Computed values

At the r2SCAN level, Pt3Au2 [P-3m1] shows a cell volume of 80.67 Å³, a number of formula units Z of 1 and a volume per atom of 16.13 Å³. According to r2SCAN+rVV10, GeSi$_{3}$ [R3m, No. 160] has a cell volume (hexagonal axes) of 247.2 Å³ and a number of formula units Z of 3.